DFT results

r2SCAN with HSE06 band edges predicts that O_N in cubic Sr₂NF (space group #227) has an emission FWHM at 300 K for hole capture in charge state -1 of 0.40 eV.
hybrid DFT (HSE06) predicts that interstitial Ba in Ba3CaSi2 (space group Ibam) (remark: further charges may be stable) has a (+/2+) thermodynamic transition level above the valence band edge of 0.34 eV, a (+/2+) thermodynamic transition level below the conduction band edge of 0.00 eV, a (0/+) thermodynamic transition level above the valence band edge of 0.34 eV and a (0/+) thermodynamic transition level below the conduction band edge of 0.00 eV.
vdW-DF predicts that monoclinic In₈SnPb (space group #12) has an average DOS within approximately ±0.2 eV of the Fermi level of 0.437 states/eV per atom.
vdW-DF3-opt2 gives Ge_Bi in orthorhombic CsNa₂Bi (space group #59) (25% Ge doping) a theoretical occupied-unoccupied gap of 0.000 eV.
DFT (r2SCAN) predicts that La2Ir2Cu (space group Immm) has a 3d-projected electron count per Cu site in the occupied bands of 9.7 and a centroid of the occupied Cu 3d PDOS (EF = 0) of -2.97 eV.
DFT (r2SCAN) predicts that NiCoSe6 (space group P-1) has a nearest-neighbour Co–Se distance of 2.33 Å, a minimum Se–Se interatomic distance of 2.37 Å and a nearest-neighbour Ni–Se distance of 2.39 Å.
r2SCAN+D3(BJ) predicts that trigonal Nb₂SnSSe₅ (space group #156) has a mass density of 5.889 g/cc, an average distance from each atom to its closest neighbor of 2.605 Å, a unit-cell edge length a of 3.592 Å, a cell length c of 18.45 Å and an average nearest-neighbor distance at the 6-coordinate Nb site of 2.594 Å.
HSE06+SOC gives hole carriers in monoclinic CuAlTeSe (space group #9) a thermoelectric power at 300 K and a carrier density of 1e+18 cm⁻³ of 422 μV K⁻¹, a thermoelectric power at 300 K and a carrier density of 1e+19 cm⁻³ of 239 μV K⁻¹, a thermoelectric power at 300 K and a carrier density of 1e+20 cm⁻³ of 118 μV K⁻¹ and a thermoelectric power at 300 K and a carrier density of 1e+21 cm⁻³ of 53 μV K⁻¹.